formula, space group, theory, result
monoclinic Ca4Zr3W4C8, "C2/m, no. 12", r²SCAN, unit cell volume 597.7 Å³; number of formula units Z 2
tetragonal Na2NbSi4O11, "I4/m, no. 87", r²SCAN, cell volume (Z = 4) 942.5 Å³; volume per atom 13.09 Å³
rhombohedral Hf5C2N3, "R-3m, no. 166", vdW-DF-C09, "unit cell volume (hexagonal axes, Z = 3) 354.8 Å³"
trigonal Si2CGe, "P3m1, no. 156", r²SCAN, conventional cell volume 60.85 Å³; number of atoms in the cell 4
trigonal CaAlSiH, "P3m1, no. 156", PET-MAD-S 1.6 (machine-learned potential), unit cell volume (4 atoms) 69.51 Å³
orthorhombic Cs4Cu2PBi, "Amm2, no. 38", HSE, cell volume V (16 atoms) 612.2 Å³; volume per atom 38.26 Å³
monoclinic K3Tl2AgCl6, "C2/m, no. 12", r2SCAN+rVV10, conventional cell volume 698.9 Å³; number of formula units Z 2; volume per atom 29.12 Å³
SiO2, C2, GGA-PBEsol, unit cell volume 412.4 Å³; number of atoms in the cell 24
monoclinic Cu2Ga2SeTe3, "C2, no. 5", MS-B86bl, cell volume 417.8 Å³; number of formula units Z 2; volume per atom 26.11 Å³
B2 WMo, Pm-3m, GGA-PBE, unit-cell volume (2 atoms) 31.97 Å³
rhombohedral AlGaO3, "R32, no. 155", GGA-PBEsol, "unit cell volume (hexagonal axes, 30 atoms) 274.8 Å³"
Mo3N4, P4/mmm, r²SCAN, cell volume V (7 atoms) 77.14 Å³
orthorhombic RaHfTe3, "Cmcm, no. 63", r2SCAN+rVV10, unit cell volume (20 atoms) 689.4 Å³
rhombohedral In4GaAl2P7, "R3m, no. 160", GFN1-xTB (tight binding), "unit cell volume (hexagonal axes, Z = 3) 1016 Å³"
orthorhombic LaCoSn, "Pnma, no. 62", r²SCAN, unit-cell volume (Z = 4) 278.0 Å³; volume per atom 23.17 Å³
monoclinic ordered In0.2Ga0.8N, "Cm, no. 8", r²SCAN, cell volume V (20 atoms) 243.8 Å³
CsRbCd2Bi2, P4mm, r²SCAN, unit cell volume (6 atoms) 228.5 Å³
Sr2AgAs, R-3m, TM, unit-cell volume (hexagonal axes) 396.3 Å³; number of formula units Z 3; volume per atom 33.02 Å³
monoclinic C13H13ClN2O3, "P21, no. 4", r2SCAN+rVV10, cell volume V 618.2 Å³; number of atoms in the cell 64
orthorhombic Sr2Tl2Se5, "Ima2, no. 46", GGA-PBEsol, unit cell volume (36 atoms) 1089 Å³; volume per atom 30.25 Å³
monoclinic CsAgAu2Se2, "C2/c, no. 15", SevenNet-l3i5 (machine-learned potential), cell volume 849.2 Å³; number of formula units Z 4
rhombohedral ordered Ge0.1Si0.9, "R3m, no. 160", r²SCAN, "unit cell volume (hexagonal axes, 30 atoms) 611.7 Å³"
Sr2CdZnO2Se2, P3m1, BLYP, unit cell volume (8 atoms) 186.0 Å³; volume per atom 23.25 Å³
orthorhombic Ca3Zn2Ge3, "Cmcm, no. 63", r²SCAN, unit cell volume (Z = 4) 686.7 Å³
tetragonal Si4CSn3, "P-4m2, no. 115", r²SCAN, conventional cell volume (Z = 1) 177.5 Å³
tetragonal Sr2AsNbO6, "P4/mmm, no. 123", SevenNet-l3i5 (machine-learned potential), cell volume (Z = 1) 136.2 Å³; volume per atom 13.62 Å³
orthorhombic ordered In0.5Ga0.5S, "I222, no. 23", DFT-LDA, unit-cell volume 338.8 Å³; number of atoms in the cell 16
tetragonal Ti5Ru, "P4/mmm, no. 123", GGA-PBEsol, unit-cell volume 94.46 Å³; number of atoms in the cell 6; volume per atom 15.74 Å³
YFeB, P4/nmm, GGA-PBEsol, unit cell volume (6 atoms) 93.30 Å³; volume per atom 15.55 Å³
tetragonal Ba3SrGa, "P42/mnm, no. 136", r²SCAN, unit cell volume (20 atoms) 1012 Å³; volume per atom 50.62 Å³
orthorhombic Ca2Pd, "Pnma, no. 62", r²SCAN, volume of the conventional unit cell (Z = 4) 325.4 Å³; volume per atom 27.12 Å³
orthorhombic HfZr2VS8, "C222, no. 21", MS1, unit cell volume (24 atoms) 565.2 Å³; volume per atom 23.55 Å³